otavite (cadmium carbonate) / r2SCAN+rVV10 / conventional cell volume (hexagonal axes): 339.9 Å³ / number of atoms in the cell: 30 / volume per atom: 11.33 Å³
SnSc4Te7 in No. 164 / rev-vdW-DF2 / conventional cell volume: 361.3 Å³ / number of formula units Z: 1
Ti2SiN in No. 160 / SevenNet-l3i5 (machine-learned potential) / conventional cell volume (hexagonal axes, 12 atoms): 150.1 Å³
LiSi2N3 in No. 36 / r2SCAN / conventional cell volume (Z = 4): 232.6 Å³